Simulation summary

Compound & Space group & Theory & Result \\
\hline
cubic nickel aluminum germanide NiAlGe & F-43m, no. 216 & LDA & unit cell volume 169.9 Å³; number of formula units Z 4; volume per atom 14.15 Å³ \\
trigonal Cs$_{2}$RuH$_{6}$Te & P-3m1, no. 164 & r²SCAN & unit cell volume 205.9 Å³; number of atoms in the cell 10 \\
monoclinic gold bismuth fluoride Au$_{5}$BiF$_{8}$ & C2/m, no. 12 & r²SCAN & unit cell volume 456.7 Å³; number of atoms in the cell 28 \\
tetragonal lanthanum nickel nitride LaNiN & P4$_{2}$/mmc, no. 131 & r²SCAN+rVV10 & unit cell volume 97.68 Å³; number of atoms in the cell 6 \\
TiCoBi & F-43m & r²SCAN & unit cell volume 214.8 Å³; number of atoms in the cell 12; volume per atom 17.90 Å³ \\
Hg2Ge & Fm-3m & GGA-PBEsol & unit cell volume (12 atoms) 285.3 Å³ \\
KNaRuOsO6 & P63mc & r²SCAN+rVV10 & unit cell volume (20 atoms) 257.8 Å³ \\
tetragonal ZrTaCN & P4/mmm, no. 123 & r²SCAN & unit cell volume 46.36 Å³; number of atoms in the cell 4 \\
monoclinic YCuSnSe$_{2}$S & Cc, no. 9 & r²SCAN+rVV10 & unit cell volume (Z = 4) 559.7 Å³; volume per atom 23.32 Å³ \\
Al4TeSeS2 & Pm & SevenNet-l3i5 (machine-learned potential) & unit cell volume 212.9 Å³; number of atoms in the cell 8 \\
NiCuAl & P-3m1 & r²SCAN & unit cell volume 70.74 Å³; number of atoms in the cell 6 \\
monoclinic lithium bismuth fluoride Li$_{5}$BiF$_{8}$ & C2/m, no. 12 & WC & unit cell volume (28 atoms) 325.5 Å³; volume per atom 11.63 Å³ \\
Hf4N2O5 & I4cm & GGA-PBEsol & unit cell volume (Z = 8) 1016 Å³; volume per atom 11.54 Å³ \\
trigonal cesium magnesium chromium hydride Cs$_{2}$MgCrH$_{6}$ & P-3m1, no. 164 & GGA-PBEsol & unit cell volume 169.1 Å³; number of atoms in the cell 10 \\
orthorhombic calcium telluride CaTe$_{3}$ & Aea2, no. 41 & r²SCAN & unit cell volume (16 atoms) 546.3 Å³ \\
SnZnO2 & P4mm & vdW-DF-cx & unit cell volume (4 atoms) 65.57 Å³ \\
monoclinic Y$_{4}$GeBi$_{2}$Se & P2/m, no. 10 & r²SCAN+rVV10 & unit cell volume (Z = 1) 222.3 Å³ \\
tetragonal K$_{5}$AuO$_{2}$Se & P4/mmm, no. 123 & MACE-MPA-0 (machine-learned potential) & unit cell volume (9 atoms) 261.1 Å³ \\
rhombohedral silver cobalt fluoride Ag$_{6}$CoF$_{12}$ & R-3, no. 148 & r²SCAN & unit cell volume (hexagonal axes) 794.0 Å³; number of formula units Z 3 \\
B1 zinc(II) oxide & - & r²SCAN+U & unit cell volume 77.68 Å³; number of atoms in the cell 8 \\
hexagonal sodium tin phosphide NaSnP & P6$_{3}$mc, no. 186 & RPBE & unit cell volume 165.4 Å³; number of formula units Z 2 \\
CsBaVO4 & Pnma & r²SCAN & unit cell volume 514.9 Å³; number of formula units Z 4 \\
orthorhombic titanium tantalum silicide TiTaSi$_{4}$ & Amm2, no. 38 & GGA-PBE & unit cell volume 176.2 Å³; number of formula units Z 2 \\
rhombohedral SrCaNCl & R3m, no. 160 & GGA-PBEsol & unit cell volume (hexagonal axes, Z = 3) 245.4 Å³ \\